DFT results

r2SCAN+rVV10 predicts that amorphous Ti0.64Hf0.14Nb0.13Si0.09O2.06 (remark: a learned potential made the glass) has a mass density ρm of 4.71 g cm⁻³. HSE06 + spin-orbit coupling predicts that free carriers (electrons) in Sr2ScAlSe5 in #36 has a thermopower S with 1e+18 carriers/cm³ at 900 K of -589 uV/K, a thermopower S with 1e+19 carriers/cm³ at 900 K of -391 uV/K, a thermopower S with 1e+20 carriers/cm³ at 900 K of -201 uV/K and a thermopower S with 1e+21 carriers/cm³ at 900 K of -49 uV/K. HSE06 hybrid DFT predicts that Ba3CaCo2O8 in #164 has a calculated VBM–CBM gap of 3.1 eV. r2SCAN+rVV10 gives BaMg2Se3 in #71 a bulk elastic modulus of 51 GPa. r2SCAN+U and HSE06 gives Cr2ReO6 in #136 a high-frequency relative permittivity of 6.76, an ε0 − ε∞ of 8.91, a refractive index of 2.60, a linear birefringence of 0.171, a below-bandgap Fresnel reflectance of 0.197 and a clamped-ion polarisability of 14.5 Å³ per formula unit. r2SCAN meta-GGA gives Y2MnCuC in P4/mmm a formation energy per atom of -0.3 eV atom⁻¹. r2SCAN meta-GGA predicts that ScGaO3 in #15 has a mean CLTE (200 K) of 2.9 ×10⁻⁶ K⁻¹, a mean CLTE (300 K) of 4.4 ×10⁻⁶ K⁻¹, a mean CLTE (400 K) of 5.2 ×10⁻⁶ K⁻¹, a mean CLTE (500 K) of 5.6 ×10⁻⁶ K⁻¹, a mean CLTE (700 K) of 6.1 ×10⁻⁶ K⁻¹ and a mean CLTE (1000 K) of 6.3 ×10⁻⁶ K⁻¹. DFT-LDA gives Ca2Ge4Se3S3 in P2/m (remark: without LO-TO splitting) an ω_max(Γ) of 267 cm^-1. HSE06 hybrid DFT gives C6H4BO2Cl in #15 a calculated direct band gap of 4.54 eV and a calculated band gap including spin-orbit coupling of 4.51 eV. r2SCAN meta-GGA gives Cu2CdGeTe2S2 in Fmm2 a calculated smallest direct gap including spin–orbit coupling (SOC) of 0.19 eV. r2SCAN meta-GGA predicts that La4Pd5Au2 in #10 has a formation energy per atom of -0.9 eV atom⁻¹. vdW-DF-C09 predicts that CaMgSe2 in P4/mmm has a minimum optical phonon frequency ω_min at the Γ point (imaginary modes negative) of 71.33 cm^-1. r2SCAN meta-GGA gives Ta3Cr in P4/mmm a calculated band gap including spin-orbit coupling of 0.00 eV. r2SCAN+rVV10 predicts that RuOCl2 in #71 has a ∂Eg/∂p of -24.7 meV/GPa, a calculated band-gap deformation potential dE_g/d ln V of 0.71 eV, a calculated aV (lowest direct gap) of 0.48 eV, a logarithmic volume derivative of the magnetic moment of 0.21 and a bulk modulus B of 28.9 GPa. r2SCAN meta-GGA gives Sc4NiPd2Ag in #166 an interband ε2 at 0.5 eV of 39, an interband ε2 at 0.75 eV of 13, an interband ε2 at 1 eV of 14, an interband ε2 at 1.25 eV of 9.4, an interband ε2 at 1.5 eV of 5.9 and an interband ε2 at 2 eV of 6.8. r2SCAN meta-GGA predicts that Dy4Ni3Ir in #25 (remark: 4f moments left out) has a net magnetic moment μ of 0.0 μB per atom. r2SCAN meta-GGA predicts that YAg3 in #139 has an Y-site Vzz of 3.53 ×10²¹ V/m² and an asymmetry parameter of the electric field gradient at Y of 0.00. r2SCAN meta-GGA predicts that Rb3BiF6 in #146 has an average high-frequency dielectric constant of 2.150, a zero-frequency electronic refractive index (directional average) of 1.466 and a refractive index difference ne − no of -0.015. r2SCAN+rVV10 predicts that Ba6Sb2AsN in P21/c has a second-order elastic constant C44 of 17.7 GPa, a second-order elastic constant C55 of 15.2 GPa, a second-order elastic constant C66 of 15.7 GPa, a second-order elastic constant C15 of 1.3 GPa, a second-order elastic constant C25 of 2.2 GPa and a second-order elastic constant C35 of -4.1 GPa. r2SCAN meta-GGA gives ZrCoNiAl in #216 a L* (CIELAB colour) of 78, an a* coordinate in CIELAB color space of 1, a b* value of 16 and a metric chroma C*ab of 16. GLLB-SC predicts that Pb4GeSe5 in I4 has an electron effective mass of 0.26 m0. r2SCAN meta-GGA predicts that Sc5As4Te in #71 has an optical dielectric constant (real part, 633 nm) of 10 and an imaginary part of the dielectric function at 633 nm of 10. r2SCAN meta-GGA gives SrIr3B2 in P6/mmm a dNN(Ir–B) of 2.20 Å and a minimum Sr–Sr interatomic distance of 2.93 Å. r2SCAN shifted to the HSE06 gap gives Rb2MgNiH6 in P-3m1 a refractive index at 589 nm (E ⊥ c) of 1.87 and an index of refraction for c-polarized light (589 nm) of 2.11. HSE06 hybrid DFT predicts that As on Ga's site next to a vacancy of Ga in zinc-blende GaAs in F-43m (remark: As_Ga–v_Ga(+1) can rearrange into a lower defect; As_Ga–v_Ga can rearrange into a lower defect; v_Ga can rearrange into a lower defect) has a binding energy Eb (energy cost of separating the pair) for Fermi level at the valence band maximum of 0.70 eV. DFT (PBEsol) gives KCuTe in #187 an electron effective mass of 0.10 m0. PET-MAD-S 1.6 (machine-learned potential) gives Ba2STe in R3m a structural energy difference relative to the R-3m form of 66.31 meV atom⁻¹. r2SCAN+rVV10 with HSE06 band edges predicts that a TiSi2-type RuAl2 (001)/hexagonal GaS (0001) heterostructure has a barrier height for holes going from the film to the substrate of 1.87 eV and a barrier height for electrons going from the substrate to the film of 0.185 eV. r2SCAN meta-GGA gives Ni3Ir in #12 a L* (CIELAB colour) of 86, an a* coordinate in CIELAB color space of 2, a b* value of -1 and a metric chroma C*ab of 2. r2SCAN meta-GGA gives La2Ga in #62 an average Bader volume per La atom of 27.6 Å^3 and an average Bader volume per Ga atom of 33.4 Å^3. r2SCAN meta-GGA gives SrPdAl6 in #123 a formation energy per atom of -0.4 eV atom⁻¹. phonons alone in r2SCAN, at 300 K gives TiGeSi in #15 an electron mean free path λ at room temperature (r2SCAN, with any SOC correction) of 10.9 nm and a resistivity due to phonon scattering at room temperature, calculated with the r2SCAN functional and any correction for spin-orbit interaction of 13.20 micro-ohm cm.